DFT results

lanthanum manganese palladium arsenide (La2MnPd4As3) in P-4m2 / r²SCAN / formation energy: -0.95 eV/atom